{"compound": "AgAs₂O₆", "space_group": "C2/c", "method": "HSE", "maximum magnitude of the atomic-sphere moment μ(Ag) [μ_B]": 0.55}
{"compound": "Ni₃Au₆Sn₂Bi", "space_group": "P3m1", "method": "GGA-PBEsol", "DOS within ~0.4 eV of EF [states/eV per atom]": 0.515}
{"compound": "PdGaRhO₆", "space_group": "P4₂nm", "method": "r2SCAN shifted to the HSE06 gap", "refractive index at 589 nm (E ⊥ c)": 2.89, "refractive index for 589 nm light polarised parallel to the c-axis": 3.09}
{"compound": "YCu₄Al", "space_group": "F4̄3m", "system": "on the lattice of ScCu4Al", "method": "rev-vdW-DF2", "DOS within ~0.2 eV of EF [states/eV per atom]": 0.151}
{"compound": "YRhSi", "space_group": "P2₁/c", "method": "r²SCAN", "ratio of absorption cross-section to particle volume for a small sphere suspended in water at wavelengths of 400 to 700 nm [μm²/μm³]": 15, "ratio of absorption cross-section to particle volume for a small sphere suspended in water at wavelengths of 700 to 1350 nm [μm²/μm³]": 5.1}
{"compound": "Zr₂Co₃Zn", "space_group": "R3̄m", "method": "r²SCAN", "interband ε2 at 0.5 eV": 73, "interband ε2 at 0.75 eV": 49, "interband ε2 at 1 eV": 41, "interband ε2 at 1.25 eV": 38, "interband ε2 at 1.5 eV": 33, "interband ε2 at 2 eV": 23}
{"compound": "TiSi2C3", "space_group": "P3m1", "system": "+1% biaxial strain in the (10-10) plane", "method": "r²SCAN", "c [Å]": 7.947, "ρ_calc [g cm⁻³]": 3.396, "average nearest-neighbor distance [Å]": 1.919, "minimum first-shell distance around Ti [Å]": 1.992, "maximum first-shell bond length around titanium [Å]": 2.103, "strain component in the direction normal to (101̄0) [%]": -0.471}
{"compound": "PtS2 on Mo0.25W0.75S2", "method": "r2SCAN+rVV10 with HSE06 band edges", "remark": "this method failed a lab check: barrier for holes", "Ev(Mo₀.₂₅W₀.₇₅S₂) - Ev(PtS₂) [eV]": 0.929}
{"compound": "Sr₂Cu₂ZnAl", "space_group": "Ibam", "method": "r²SCAN", "ratio of absorption cross-section to particle volume for a small sphere suspended in water at wavelengths of 400 to 700 nm [μm²/μm³]": 32, "ratio of absorption cross-section to particle volume for a small sphere suspended in water at wavelengths of 700 to 1350 nm [μm²/μm³]": 4.0}
{"compound": "marcasite-type ruthenium diantimonide", "system": "Te-on-Sb substitution (Te_Sb), in the growth that favours it most", "method": "r2SCAN with HSE06 band edges", "remark": "further charges may be stable", "E_form (EF at midgap) [eV]": 0.09}
{"compound": "Ta₂IrTe₆", "space_group": "C2/m", "method": "r2SCAN+rVV10", "interband ε2 at 3 eV": 9.5, "interband ε2 at 5 eV": 11}
{"compound": "SrPd2Zn3", "space_group": "P6/mmm", "method": "r²SCAN", "remark": "metallic, and in good metals electrons carry most of the heat", "electronic thermal conductivity from the Wiedemann–Franz law at 300 K [W m⁻¹ K⁻¹]": 59, "B/G ratio": 2.43, "longitudinal sound velocity [km/s]": 4.28, "shear wave velocity [km/s]": 2.20, "mean acoustic wave velocity [km/s]": 2.47, "Debye temperature (ΘD) [K]": 279, "minimum lattice thermal conductivity [W m⁻¹ K⁻¹]": 0.70}
{"compound": "BP(110) [F4̄3m] on AcCl₃(112̄0) [P6₃/m]", "method": "r2SCAN+rVV10", "work of separation (WoS) [J m⁻²]": 0.27, "minimum interfacial distance [Å]": 1.94, "interfacial dipole shift [eV]": 0.37}
{"compound": "FeGaRuO6", "space_group": "P-31c", "system": "at 300 K", "method": "r2SCAN+U", "remark": "metallic, and in good metals electrons carry most of the heat; the lattice part leaves out scattering by electrons, so may be too high", "phononic part of the thermal conductivity [W m⁻¹ K⁻¹]": 5.2, "lattice thermal conductivity without isotope scattering [W m⁻¹ K⁻¹]": 5.2, "κ_lat (grain size 100 nm) [W m⁻¹ K⁻¹]": 3.7, "phonon thermal diffusivity Dph [mm²/s]": 1.7, "constant-volume volumetric heat capacity ρc_v [MJ/(m³ K)]": 3.07, "heat-capacity-weighted phonon–phonon linewidth in per cent of frequency": 2.4}
{"compound": "Ra₄Au", "space_group": "Pm3̄m", "method": "r²SCAN", "interband ε2 at 0.5 eV": 41, "interband ε2 at 0.75 eV": 39, "interband ε2 at 1 eV": 19, "interband ε2 at 1.25 eV": 21, "interband ε2 at 1.5 eV": 18, "interband ε2 at 2 eV": 10}
{"compound": "Tl2NaIrF6", "space_group": "Fm-3m", "method": "GGA-PBEsol", "ν (Hill average)": 0.349, "vL (polycrystal) [km/s]": 3.036, "polycrystalline transverse sound velocity [km/s]": 1.464, "elastic Debye temperature θD [K]": 197.0}